Within PBEsol, CuNb₃O₈ [P2₁/c, no. 14] is found to have a unit cell volume (48 atoms) of 546.7 Å³ and a volume per atom of 11.39 Å³. LaAs₃ [C2/m, no. 12] was studied in r²SCAN, where its volume of the conventional unit cell (16 atoms) equals 379.5 Å³. ScPd2Ga [Fm-3m] was studied in r²SCAN, where its cell volume V equals 254.6 Å³ and its number of formula units Z equals 4. MgHg₂Se₃ [Imm2, no. 44] was studied in r2SCANh, where its conventional cell volume equals 338.0 Å³ and its number of atoms in the cell equals 12. Within PBEsol, Mg₆ZrS₈ [Fm3̄m, no. 225] is found to have a unit cell volume (60 atoms) of 1114 Å³. V3Ir2 [Fmmm] was studied in PBEsol, where its volume of the conventional unit cell (20 atoms) equals 266.6 Å³. Within r²SCAN, PbMn₂Cl₆ [P3̄1m, no. 162] is found to have a cell volume (Z = 1) of 230.6 Å³. Within optB88-vdW, Sr₂CoCu [R3m, no. 160] is found to have a cell volume V (hexagonal axes, 12 atoms) of 338.3 Å³. Within LDA, Rh₃Ni [P6̄m2, no. 187] (remark: not the ground state; doubtful) is found to have a volume of the unit cell of 50.47 Å³ and a number of atoms in the cell of 4. La₂Bi₂O₇ [P2₁, no. 4] was studied in r²SCAN, where its cell volume equals 690.4 Å³ and its number of atoms in the cell equals 44. Within PBE, LaZrSn [I4/mmm, no. 139] is found to have a unit cell volume (12 atoms) of 347.6 Å³ and a volume per atom of 28.97 Å³. HfZr₃O₈ [Amm2, no. 38] was studied in PBEsol, where its volume of the unit cell equals 264.5 Å³ and its number of atoms in the cell equals 24.